Q: What does r2SCAN meta-GGA give for Li3TaO4 (I4/mmm)?
A: The splitting of the top two valence bands is 0.00 eV.

Task: estimate the r2SCAN meta-GGA result for BaPdSc2Se4 (Cmcm).
Answer: splitting of the top two valence bands 0.05 eV

Task: estimate the r²SCAN+rVV10 result for C10H8FNO4 (P-1).
Answer: splitting of the top two valence bands 0.17 eV

Q: What does r2SCAN meta-GGA give for MgInAlS4 (I-4)?
A: The splitting of the top two valence bands is 0.24 eV.

Task: estimate the r2SCAN meta-GGA result for Na2NbO2(AsO4) (C2/c).
Answer: splitting of the top two valence bands 0.00 eV

Q: What does r²SCAN+rVV10 give for Tl2TeSe4 (C2/m)?
A: The splitting of the top two valence bands is 0.49 eV.

Task: estimate the r²SCAN+rVV10 result for cotunnite (PbCl2) (Pnma).
Answer: splitting of the top two valence bands 0.00 eV

Q: What does r2SCAN meta-GGA give for TiSnF6 (C2/m)?
A: The splitting of the top two valence bands is 2.71 eV.

Task: estimate the r2SCAN meta-GGA result for K4SnAs2F14 (P-1).
Answer: splitting of the top two valence bands 0.11 eV

Q: What does r²SCAN+rVV10 give for Ba6Bi2SbAs (P21/c)?
A: The splitting of the top two valence bands is 0.00 eV.

Q: What does r²SCAN+rVV10 give for C14H12Cl3N5Os (C2/c)?
A: The splitting of the top two valence bands is 0.00 eV.

Task: estimate the r2SCAN meta-GGA result for Hf3Ni4Bi2Sb2 (I-42m).
Answer: splitting of the top two valence bands 0.32 eV

Q: What does r2SCAN meta-GGA give for Hg2Ta2O7 pyrochlore?
A: The splitting of the top two valence bands is 0.00 eV.

Task: estimate the r²SCAN+rVV10 result for Rb3Tm2SbTe6 (C2/m).
Answer: splitting of the top two valence bands 0.16 eV

Q: What does r²SCAN+rVV10 give for Cs3RbAu2As2 (Pm)?
A: The splitting of the top two valence bands is 0.81 eV.

Q: What does r2SCAN meta-GGA give for CaZnSnAs2 (Cmc21)?
A: The splitting of the top two valence bands is 0.04 eV.

Task: estimate the r²SCAN+rVV10 result for LaHI2 (R3m).
Answer: splitting of the top two valence bands 0.30 eV

Q: What does r2SCAN meta-GGA give for CdBeS2 (Pmc21)?
A: The splitting of the top two valence bands is 0.23 eV.

Q: What does r²SCAN+rVV10 give for CsBrF (I4/mmm)?
A: The splitting of the top two valence bands is 0.00 eV.

Q: What does r²SCAN+rVV10 give for Cs2PtPo2 (Immm)?
A: The splitting of the top two valence bands is 0.19 eV.

Task: estimate the r²SCAN+rVV10 result for Ba2CaAl2As4 (C2/m).
Answer: splitting of the top two valence bands 0.19 eV

Q: What does r²SCAN+rVV10 give for C17H14CuN3S (P-1)?
A: The splitting of the top two valence bands is 0.17 eV.

Task: estimate the r²SCAN+rVV10 result for Y(NH3)Br3 (P-1).
Answer: splitting of the top two valence bands 0.01 eV